Ge2BiSb3Te8 [Cm] by r2SCAN => conventional cell volume (Z = 2) 872.3 Å³